Q: What does r²SCAN give for Ag5MnAsO6 (#163) (remark: another spin order may be lower)?
A: The magnetic moment is 4.88 μB per formula unit.

Task: estimate the PBE+U result for Bi2MnO2F5 (P-1) (remark: another spin order may be lower).
Answer: net moment per formula unit 4.0 μB

Q: What does PBEsol give for Fe2AlB2 MAB phase?
A: The total spin moment per formula unit is 2.36 μB.

Q: What does r²SCAN give for BiCd2AuS4 (Cmmm)?
A: The magnetic moment is 0.00 μB per formula unit.

Q: What does r²SCAN+rVV10 give for LiMnPa2Se6 (#146)?
A: The magnetic moment per formula unit is 0.00 μB.

Task: estimate the r²SCAN+U+rVV10 result for CaCu4O6 (#2).
Answer: total magnetic moment 0.00 μB per formula unit

Q: What does r²SCAN+U give for FeP2O6 (C2/c)?
A: The total magnetization per formula unit is 0.00 Bohr magnetons.

Task: estimate the LDA result for FeCo3Ga4 (#123) (remark: doubtful; other calculations of this phase find no net moment).
Answer: total spin moment 1.45 μB per formula unit

Q: What does B3LYP give for CdCl2-type NiCl2 (remark: other calculations of this phase find no net moment)?
A: The total magnetic moment per formula unit is 2.00 μB.

Q: What does r²SCAN+rVV10 give for RbAgPu2Cl8 (#10)?
A: The net moment per formula unit is 0.00 μB.

Task: estimate the r²SCAN result for MnPdO4 (#109).
Answer: magnetic moment 0.00 μB/formula unit

Task: estimate the r²SCAN result for CeNi3Si2 (#65).
Answer: total magnetization per formula unit 0.00 Bohr magnetons

Q: What does r²SCAN give for La4N2S3 (#58)?
A: The total magnetic moment is 0.00 μB/formula unit.

Q: What does r²SCAN+rVV10 give for Bi2Sn3I6 (#164)?
A: The magnetic moment is 0.00 μB/formula unit.

Q: What does r²SCAN give for Mn2PCl (#166)?
A: The total spin moment is 0.00 μB per formula unit.

Task: estimate the r²SCAN+U result for Ba2MnRuO6 (#139).
Answer: net moment 0.00 μB/formula unit

Q: What does r²SCAN+rVV10 give for Bi2O2S (#139)?
A: The net magnetic moment is 0.00 μB/formula unit.

Q: What does r²SCAN give for YHfN2 (#194) (remark: the magnetic order is undecided)?
A: The net moment per formula unit is 0.18 μB.

Q: What does r²SCAN+rVV10 give for Ag2Cd3Cl8 (#12)?
A: The total magnetic moment is 0.00 μB/formula unit.

Q: What does r²SCAN give for SrIrO4 (#60)?
A: The total magnetic moment is 0.00 μB/formula unit.

Task: estimate the LDA result for EuCd2Sb2 (#164).
Answer: net magnetic moment 6.94 μB/formula unit

Task: estimate the r²SCAN result for defect chalcopyrite CdAl2Se4 (I-4).
Answer: net magnetic moment 0.00 μB per formula unit

Q: What does r²SCAN+SOC give for VSTe (#10) (remark: another spin order may be lower)?
A: The magnetic moment is 1.02 μB/formula unit.

Task: estimate the PBE result for UZr4N5 (I4/m).
Answer: total magnetic moment 0.00 μB/formula unit

Task: estimate the HSE06 result for CoAgCu6 (#10) (remark: another spin order may be lower).
Answer: total spin moment 2.20 μB/formula unit

Task: estimate the HSE06 result for Nb4VN5 (#139) (remark: another spin order may be lower).
Answer: magnetic moment per formula unit 1.97 μB

Q: What does MGGAC give for Co3Ni2Cu (#156) (remark: another spin order may be lower)?
A: The total spin moment is 6.75 μB per formula unit.

Task: estimate the PBE result for Co7Ir3 (#156) (remark: another spin order may be lower).
Answer: magnetic moment 12.75 μB/formula unit

Q: What does LAK give for Mn12Si5 (#155) (remark: another spin order may be lower)?
A: The magnetic moment is 39.08 μB per formula unit.

Task: estimate the r²SCAN result for Zr5Se (#12).
Answer: total spin moment per formula unit 0.00 μB

Q: What does r²SCAN give for BaCdH4 (#88)?
A: The magnetic moment is 0.00 μB per formula unit.

Task: estimate the r²SCAN result for Fe3Ir (#225).
Answer: total magnetic moment per formula unit 9.54 μB